r2SCAN+rVV10 run on tetragonal Cu1 In5 Te8 (P4̄2m) finished: energy separation between the two highest valence bands = 0.00 eV
DFT (r2SCAN) run on orthorhombic Bi2 Ge2 Zr5 (Cmce) finished: Re(ε) at 633 nm = 4.2, ε_2 at 633 nm = 15
DFT (r2SCAN) run on triclinic Mn4 Pd7 Pt1 (P1̄) finished: formation energy per atom = -0.4 eV per atom
a dielectric-dependent hybrid + SOC run on BaTi₀.₂₅Ge₀.₇₅O₃/Y₀.₅Bi₀.₅Al₀.₅Sc₀.₅O₃ heterojunction on a (001) Y₀.₅Bi₀.₅Al₀.₅Sc₀.₅O₃ substrate (remark: this method failed a lab check: barrier for electrons) finished: electron barrier from BaTi₀.₂₅Ge₀.₇₅O₃ into Y₀.₅Bi₀.₅Al₀.₅Sc₀.₅O₃ = 1.720 eV